Computed values

crystal & symmetry & functional & width of hyperbolic range [eV] & mean interband ε2 from 800 to 2500 nm \\
\hline
CaPt$_4$Sb$_2$ & P4$_2$/mnm & r2SCAN meta-GGA & 0.00 & 45 \\